Simulation summary

Calculations on a random alloy of Zr3Ge0.75As0.25 [P42/n] with DFT (r2SCAN) yield a mixing energy of -2.2 meV/atom, an interaction parameter of -0.046 eV per shared site, a density of 6.85 g/cm³ and a volume above Vegard's law of 0.0 %.
Calculations on holes in Ga₄AlSb₅ [R3m, No. 160] with r2SCAN + SOC (remark: The undoped crystal's own electrons and holes change the coefficient by 10 μV/K or more up to 10¹⁸ per cm³ at 600 K and up to 10¹⁹ at 900 K, and the second set's often at heavier doping and lower temperature too. Those values, of which some even have their sign reversed, hang on the gap, and on giving electrons and holes the same relaxation time. r2SCAN usually makes a gap too narrow. HSE06 gives these bands a gap of 0.76 eV) yield a highest power factor over relaxation time (300 K) of 4.1 ×10¹⁰ W/(m K² s).